Simulation summary

DFT (r2SCAN) run on distrontium cerate(010) surface [Pbam], slab thickness = 5.1 Å finished: surface ionization energy = 4.3 eV
r2SCAN+rVV10 run on Ca₂ZrS₄(101) surface [Pnma] finished: surface ionization energy = 5.3 eV
hybrid DFT (HSE06) run on ordered Ge₀.₅Si₀.₅S₂(110) surface [I-4], top layer Ge, then S, from the bulk band edges finished: surface ionization energy = 6.5 eV
HSE12s run on Si₂Se, Si_Se⁰ in a sheet, 24 atoms/cell finished: ionization potential = 5.5 eV
DFT (r2SCAN) run on Tl₂PbZrSe₄(100) surface [C2/c] finished: surface ionization energy = 4.2 eV
DFT (r2SCAN) run on LaNb₃O₉(110) surface [C2/m], top layer 2 O (out of NbO₂), then O, Nb (out of NbO₂), LaO, NbO₂, O, NbO₂, LaO, NbO₂, O, NbO₂ and O, from the bulk band edges finished: surface ionization energy = 7.0 eV
DFT (r2SCAN) run on SrAu2P4 [Fddd], (013) surface, ending in half a plane of SrAu2 over P, from the bulk band edges finished: surface ionization energy = 4.0 eV
hybrid DFT (HSE06) run on Ge2SiAs3 [C2/m], (20-1) surface, ending in As over As and As, from the bulk band edges finished: surface ionization energy = 5.0 eV
DFT (r2SCAN) run on RhAlCl₆, Pt_Rh in a sheet, 1 of 4 replaced finished: ionization potential = 6.4 eV
DFT (r2SCAN) run on Ca₂MgO₃(001) surface [Immm], slab thickness = 14.6 Å finished: surface ionization energy = 3.5 eV
hybrid DFT (HSE06) run on lead polonide(111) surface [Fm-3m], top layer a half-occupied layer of Po, then Pb, from the bulk band edges finished: surface ionization energy = 5.0 eV
hybrid DFT (HSE06) run on Sr6Y2Al4O15 [C2], (100) surface, ending in Sr over O, from the bulk band edges finished: surface ionization energy = 3.6 eV
DFT (r2SCAN) run on Sr₂Cu₂CoO₂Se₂(101) surface [I4/mmm], top layer Se, then Cu, from the bulk band edges finished: surface ionization energy = 4.2 eV
BEEF-vdW run on SbBO₃, 2D sheet finished: ionization potential = 6.2 eV
hybrid DFT (HSE06) run on SrSbO₂Cl(010) surface [P2₁/m], slab thickness = 6.2 Å finished: surface ionization energy = 6.0 eV
PBEsol+D3(BJ) run on InAl4P4As [R3m], (11-20) surface, 5.9 Å film finished: surface ionization energy = 5.4 eV
DFT (PBEsol) run on Cu₂SiS₃(010) surface [Fdd2], slab thickness = 16.5 Å finished: surface ionization energy = 5.3 eV
DFT (r2SCAN) run on Mg₃MoN₄(201) surface [C2/m] finished: surface ionization energy = 4.0 eV
DFT (r2SCAN) run on Ga4As3P [P-43m], (100) surface, ending in half a plane of As over 2 Ga, from the bulk band edges finished: surface ionization energy = 5.3 eV
r2SCAN+U run on Ba₃Ta₂VO₉(01-11) surface [P-3m1], top layer Ba₃O₃, then Ta₂VO₆, from the bulk band edges (remark: The ionisation energy lies outside the usual range, so it may be wrong) finished: surface ionization energy = 1.3 eV
DFT (r2SCAN) run on titanium dioxide-OI(010) surface finished: surface ionization energy = 8.8 eV [experiment: TiO2 (anatase, I41/amd): surface ionisation energy 7.3 eV (valence band maximum relative to vacuum)]
DFT (r2SCAN) run on MgGaAlTe₄(100) surface [I-4] finished: surface ionization energy = 5.6 eV
DFT (r2SCAN) run on B₂NSb, 2D sheet, +0.75% in-plane biaxial strain finished: ionization potential = 4.7 eV
DFT (r2SCAN) run on KEuPdO₃(100) surface [C2/m], top layer O, then EuO, from the bulk band edges finished: surface ionization energy = 3.2 eV
hybrid DFT (HSE06) run on CaNiCoF₆(100) surface [P4₂nm], top layer 2 F, then F, from the bulk band edges finished: surface ionization energy = 8.2 eV
DFT (PBEsol) run on Mg₂Si₃O₈(110) surface [C2/m], slab thickness = 4.7 Å finished: surface ionization energy = 7.8 eV
DFT (PBEsol) run on InGaAlP₃(110) surface [Cmc2₁], slab thickness = 7.7 Å finished: surface ionization energy = 5.5 eV
HSEsol run on RbIn₄I₅, slab cut parallel to the (100) plane, film thickness ~11 Å, {310}-oriented with respect to the parent cubic axes, Au in place of the outermost In finished: ionization potential = 5.3 eV
r2SCAN+rVV10 run on CdZnIn₄Sn₂As₈(102) surface [C2] finished: surface ionization energy = 5.1 eV
r2SCAN+D3(BJ) run on ordered HfS₁.₅Se₀.₅ [P-3m1], 2D sheet, 1 layer thick finished: surface ionization energy = 6.4 eV
hybrid DFT (HSE06) run on AgCuHgSiSe₄(103) surface [I-4], top layer Ag, then Se, from the bulk band edges finished: surface ionization energy = 5.8 eV
DFT (r2SCAN) run on Hf3SiO8 [P-43m], (110) surface, ending in HfSiO4 over 2 O, from the bulk band edges finished: surface ionization energy = 7.1 eV